Calculated properties

With PBEsol, we obtain for Y<sub>2</sub>CrNiGe<sub>4</sub> in Amm2 (remark: not the ground state) a unit cell volume of 290.2 Å³, a number of formula units Z of 2 and a volume per atom of 18.13 Å³. Calculations on CSe<sub>2</sub> in Pbcn with HSE06+D3 yield a unit cell volume of 407.1 Å³ and a number of atoms in the cell of 12. With r²SCAN, we obtain for NaBeN in Cmce a unit cell volume (24 atoms) of 259.0 Å³. With HSE06, we obtain for MgGeAs<sub>2</sub> in I-42d a unit cell volume (Z = 4) of 394.9 Å³ and a volume per atom of 24.68 Å³. With r²SCAN, we obtain for Ga<sub>2</sub>Al<sub>2</sub>P<sub>3</sub>Sb in P3m1 a unit cell volume of 179.1 Å³ and a number of atoms in the cell of 8. With MACE-MPA-0 (machine-learned potential), we obtain for HfZrGe<sub>2</sub>O<sub>8</sub> in C2/m a unit cell volume of 272.9 Å³, a number of formula units Z of 2 and a volume per atom of 11.37 Å³. With PBEsol, we obtain for YbTaO<sub>4</sub> in I4<sub>1</sub>/amd a unit cell volume of 333.4 Å³ and a number of atoms in the cell of 24. Calculations on ErOH in F-43m with MACE-MPA-0 (machine-learned potential) yield a unit cell volume of 136.9 Å³ and a number of formula units Z of 4. With r²SCAN, we obtain for CaAl<sub>2</sub>N<sub>2</sub> in P6<sub>3</sub>/mmc a unit cell volume of 128.4 Å³, a number of atoms in the cell of 10 and a volume per atom of 12.84 Å³. With PBE, we obtain for HfVAl<sub>5</sub>Si in Pmm2 a unit cell volume of 124.5 Å³ and a number of atoms in the cell of 8. Calculations on β-cristobalite SiO<sub>2</sub> in I-42d with non-SCC DFTB (tight binding) yield a unit cell volume of 168.9 Å³ and a number of formula units Z of 4. With optB88-vdW, we obtain for Pt<sub>5</sub>S<sub>3</sub>Se<sub>5</sub>Te<sub>2</sub> in P3m1 a unit cell volume of 333.4 Å³ and a number of formula units Z of 1. With SevenNet-l3i5+D3(BJ) (machine-learned potential), we obtain for Li<sub>3</sub>Au<sub>3</sub>HF<sub>5</sub> in Cm a unit cell volume of 288.2 Å³ and a number of formula units Z of 2. Calculations on La2SiAs3 in Ibam with r²SCAN yield a unit cell volume (Z = 4) of 594.7 Å³ and a volume per atom of 24.78 Å³. Calculations on Gd<sub>2</sub>Ir<sub>3</sub>Ga in R-3m with SevenNet-l3i5 (machine-learned potential) yield a unit cell volume (hexagonal axes, Z = 3) of 330.9 Å³. Calculations on CaZrF<sub>6</sub> in Cmme with r²SCAN yield a unit cell volume of 409.3 Å³, a number of formula units Z of 4 and a volume per atom of 12.79 Å³. With r²SCAN, we obtain for YbCdP2O7 in P-1 a unit cell volume (22 atoms) of 268.2 Å³ and a volume per atom of 12.19 Å³. Calculations on In<sub>3</sub>Ga<sub>3</sub>Al<sub>4</sub>P<sub>6</sub>Bi<sub>4</sub> in Cm with PBEsol yield a unit cell volume (40 atoms) of 1040 Å³. Calculations on Y<sub>3</sub>HfN<sub>4</sub> in Cmmm with PBEsol yield a unit cell volume (16 atoms) of 213.7 Å³ and a volume per atom of 13.36 Å³. Calculations on CdZnO<sub>2</sub> in Cmmm with PBE yield a unit cell volume of 244.6 Å³ and a number of formula units Z of 4. Calculations on Zr4TaAl3 in I4/mcm with r²SCAN yield a unit cell volume of 637.1 Å³ and a number of formula units Z of 4. With r²SCAN, we obtain for Sr3Bi5O12 in Ia-3d a unit cell volume (Z = 8) of 2760 Å³ and a volume per atom of 17.25 Å³. With HSE06+D3, we obtain for C<sub>4</sub>H<sub>6</sub>N<sub>6</sub>O<sub>3</sub> in C2/c a unit cell volume of 734.4 Å³ and a number of atoms in the cell of 76. Calculations on fluorite CdF<sub>2</sub> in Fm-3m with CHGNet 0.3.0 (machine-learned potential) yield a unit cell volume of 165.9 Å³ and a number of formula units Z of 4.